First-principles data

Formula; Symmetry; Case; Method; Result
Hf2Ta2C3; No. 12; (201) face, terminated by Hf over C; r2SCAN; outer atoms move out from slab middle (Hf) -0.10 Å
CuMnFe4O8; No. 216; -; r2SCAN+U; "mean Bader basin volume (Cu) 11.5 Å³; mean Bader basin volume (Mn) 11.4 Å³; mean Bader basin volume (Fe) 7.6 Å³; mean Bader basin volume (O) 12.4 Å³"